Computed values

crystal  space group  system  method  remark  result
Ag2HgSnS4  I-42m  n-type carriers  r²SCAN + spin-orbit coupling  The undoped crystal's own electrons and holes change the coefficient by 10 μV/K or more up to 10¹⁸ per cm³ at 600 K and up to 10¹⁹ at 900 K, and the second set's often at heavier doping and lower temperature too. Those values hang on the gap, and on giving electrons and holes the same relaxation time. r2SCAN usually makes a gap too narrow. HSE06 gives these bands a gap of 0.96 eV  highest power factor over relaxation time (300 K) 1.0 ×10¹⁰ W/(m K² s); highest power factor over relaxation time (600 K) 3.0 ×10¹⁰ W/(m K² s); highest power factor over relaxation time (900 K) 5.8 ×10¹⁰ W/(m K² s)
amorphous SiO2/largely crystalline HfO2 with a layer of In-Mg oxide containing 75% In and 25% Mg  -  -  r²SCAN with HSE06's opening  a learned potential made the glass  calculated slab gap 3.983 eV
Li2NbF6  P-31m  -  PET-MAD-S 1.6 (machine-learned potential)  -  formation energy -3.23 eV/atom
Ge2Si3C3  Pm  -  LDA  -  formation energy 0.27 eV/atom
CaAgAuZn2  Imm2  -  r2SCAN  -  volume 19.9 Å³/atom
W-Ni-Al glass (37 at.% Ni and 11 at.% Al, balance W)  -  -  r2SCAN  a learned potential made the glass  density 14.359 g/cm³; mean coordination 12.359; mean bond length 2.700 Å; formation energy 0.141 eV/atom
MnPd4PtAs  P4/mmm  -  r2SCAN  -  absorption of a small sphere in water (400 to 700 nm) 15 μm²/μm³; absorption of a small sphere in water (700 to 1350 nm) 4.0 μm²/μm³
C15H13KN2OS2  P-1  -  r²SCAN+rVV10  -  hole mass (at 2° from a) 6.0 m_e
Ga3VO7  R3m  -  r2SCAN  -  formation energy -2.22 eV/atom
amorphous Hf90Al10 oxide  -  -  r²SCAN with HSE06's shift  a learned potential made the glass  calculated Tauc gap 5.452 eV; refractive index at 633 nm 2.059
La4C5Cl2  C2/m  -  r2SCAN  -  shear modulus 26.6 GPa; Young's modulus 68.9 GPa; Poisson ratio 0.30; density 4.99 g/cm³; hydrostatic bulk modulus 55.3 GPa; universal anisotropy index 2.5
MgCdTe2  I-42d  -  r²SCAN+rVV10  -  mean Bader basin volume (Mg) 7.6 Å³; mean Bader basin volume (Cd) 24.5 Å³; mean Bader basin volume (Te) 51.9 Å³
Hf2Pd3P3  Pnma  (101) surface  PBEsol  -  surface energy 1.50 J/m2
Sc2Ir5GaSi2  P4/mbm  -  r2SCAN  -  mean Bader charge (Sc) 1.72 e; mean Bader charge (Ir) -1.36 e; mean Bader charge (Ga) 0.64 e; mean Bader charge (Si) 1.36 e
ZnWN2  P63mc  -  r2SCAN  may be too low, without LO-TO splitting  highest phonon frequency 873 cm-1
Be4Te3O  P-43m  -  r2SCAN  -  highest zone-centre vibration of the computed cell 566.4 cm⁻¹; energy of mixing from BeTe and BeO in the F-43m structure 432.8 meV/atom
CuGa2Al2Sb3Te2  I-4m2  (001) surface  r2SCAN  may be polar  surface energy 0.90 J/m2
Sr2MgSn6  P-3m1  -  r2SCAN  -  mean Bader basin volume (Sr) 21.2 Å³; mean Bader basin volume (Mg) 8.2 Å³; mean Bader basin volume (Sn) 35.0 Å³
orthorhombic calcium zirconate  -  -  r²SCAN with the gap of HSE06, with independent particles  -  film's extinction coefficient k at 365 nm 0.00; film's refractive index n at 365 nm 2.10
amorphous In51Sn29Zn12Ge8 oxide  -  -  r²SCAN+rVV10  a learned potential made the glass  density 6.49 g/cm³
Zr2N2Po  I4/mmm  -  r2SCAN  -  bulk modulus 99 GPa
C3H7Br2NO2Pb  P21/c  -  r²SCAN+rVV10  -  calculated band gap 2.77 eV
interface of LaxY1−xScO3 (x = 0.5) with LaGaO3, coherently strained to (001)-oriented La0.5Y0.5ScO3  -  -  a dielectric-dependent hybrid + spin-orbit coupling  -  hole barrier from the first layer into the second -0.027 eV; calculated first layer's gap 6.313 eV; calculated second layer's gap 5.439 eV
SrPtCu2  Pmmn  -  r2SCAN  -  nearest neighbours (Cu–Cu) 2.51 Å; nearest neighbours (Pt–Cu) 2.52 Å; nearest neighbours (Sr–Cu) 3.05 Å